Simulation summary

With r2SCAN with HSE06 band edges, we obtain for an antimony-on-aluminum antisite in cubic ordered AlSb0.125As0.875 [F-43m] (16e (0.62, 0.62, 0.62), under optimal growth conditions for forming this defect) (remark: further charges may be stable) a ΔEf(q = +2) with the Fermi energy at the VBM of 0.67 eV, a ΔEf(q = +1) with the Fermi energy at the VBM of 1.18 eV and a ΔEf(q = 0) with the Fermi energy at the VBM of 2.20 eV.
Calculations on a vacancy on the rubidium sublattice in orthorhombic rubidium mercury sulfide (Rb2Hg3S4) [Ibam] (under the most favorable growth conditions for the defect) with r2SCAN+rVV10 with HSE06 band edges (remark: further charges may be stable) yield a ΔEf(q = 0) with the Fermi energy at the VBM of 1.44 eV and a ΔEf(q = -1) with the Fermi energy at the VBM of 1.90 eV.
Calculations on F on O's site in Sn2O(SO4) [P-421c] (site 8e at 0.15 0.32 0.44, in the growth that favours it most) with r2SCAN with HSE06 band edges yield a ΔEf(q = +1) with the Fermi energy at the VBM of -0.53 eV and a ΔEf(q = -1) with the Fermi energy at the VBM of 2.83 eV.
With r2SCAN with HSE06 band edges, we obtain for a hydrogen interstitial defect in triclinic ordered Hf0.75Ti0.25O2 [P-1] (under the most favorable growth conditions for the defect) a ΔEf(q = +1) with the Fermi energy at the VBM of -1.90 eV, a ΔEf(q = 0) with the Fermi energy at the VBM of 1.88 eV and a ΔEf(q = -1) with the Fermi energy at the VBM of 5.87 eV.
Calculations on Ta on Ti's site in Ba4TiN4 [P-1] (in equilibrium with the phases into which the crystal would decompose) with r2SCAN with HSE06 band edges (remark: further charges may be stable) yield a ΔEf(q = +1) with the Fermi energy at the VBM of -1.37 eV and a ΔEf(q = 0) with the Fermi energy at the VBM of 0.28 eV.
Calculations on a nitrogen atom occupying an oxygen lattice site in monoclinic AgGeSbO5 [C2/c] (Wyckoff position 8f (0.11, 0.2, 0.62), at the chemical potential limit most favorable to the defect) with r2SCAN with HSE06 band edges yield a ΔEf(q = -1) with the Fermi energy at the VBM of 5.17 eV.
With r2SCAN with HSE06 band edges, we obtain for an arsenic atom occupying a silicon lattice site in orthorhombic La4SiO8 [Pnma] (under the most favorable growth conditions for the defect) a ΔEf(q = +1) with the Fermi energy at the VBM of -2.44 eV, a ΔEf(q = 0) with the Fermi energy at the VBM of 1.25 eV, a ΔEf(q = -1) with the Fermi energy at the VBM of 3.78 eV, a ΔEf(q = -2) with the Fermi energy at the VBM of 8.50 eV and a ΔEf(q = -3) with the Fermi energy at the VBM of 12.34 eV.
Calculations on a carbon atom occupying a phosphorus lattice site in tetragonal Ca4AsPO [I4mm] (under the most favorable growth conditions for the defect) with r2SCAN with HSE06 band edges yield a ΔEf(q = +2) with the Fermi energy at the VBM of 2.87 eV, a ΔEf(q = +1) with the Fermi energy at the VBM of 2.01 eV, a ΔEf(q = 0) with the Fermi energy at the VBM of 2.37 eV and a ΔEf(q = -1) with the Fermi energy at the VBM of 3.35 eV.